PbSbS₂Br (space group #12) by MACE-MPA-0+D3(BJ) (machine-learned potential) -> cell volume (20 atoms) 566.5 Å³
AgNaF₄ (space group #140) by PET-MAD-S 1.6 (machine-learned potential) -> cell volume 320.4 Å³, number of atoms in the cell 24, volume per atom 13.35 Å³
AlGa₄Sb₃As₂ (space group #44) by PBEsol -> cell volume 524.4 Å³, number of formula units Z 2
O3-type NaCrS2 (space group R-3m) by r2SCAN -> cell volume (hexagonal axes) 213.4 Å³, number of atoms in the cell 12
La2MnGa10 (space group I4/mmm) by r2SCAN -> cell volume 507.0 Å³, number of formula units Z 2
AlScN₂ (space group #141) by SevenNet-0+D3(BJ) (machine-learned potential) -> cell volume (16 atoms) 159.0 Å³
HfZr3P4 (space group Pm-3m) by r²SCAN+rVV10+SOC -> cell volume (8 atoms) 145.6 Å³
Hf₂N₂O (space group #12) by PBEsol -> cell volume (30 atoms) 350.9 Å³